First-principles data

[r2SCANh] type-a potassium copper trifluoride (remark: in its own antiferromagnetic order): total spin moment = 0.00 μB/formula unit
[OFR2] AuCuPtTi [I-4m2, #119]: total spin moment = 0.49 μB/formula unit
[r2SCAN] Ca3Ga3Ge3O14 [P321, #150]: total spin moment = 1.00 μB/formula unit
[r2SCAN] CoFe4Ni3 [C2, #5] (remark: another spin order may be lower): total spin moment = 15.42 μB/formula unit
[r2SCAN+U] Li2O4TiV [Imma, #74] (remark: the magnetic order is undecided): total spin moment = 0.00 μB/formula unit
[r2SCAN+rVV10] GeMn2Pd [P4/mmm, #123] (remark: other calculations of this phase find no net moment): total spin moment = 8.04 μB/formula unit
[PBE0] cesium hexafluorotantalate(V) [P3m1, #156]: total spin moment = 0.00 μB/formula unit
[HSE06] Fe2SbTe [P-6m2, #187] (remark: other calculations of this phase find no net moment): total spin moment = 4.49 μB/formula unit